crystal; space group; method; remark; net spin moment [Bohr magnetons per atom]
Sm3OSF5; Pm; r²SCAN; 4f moments left out; 0.00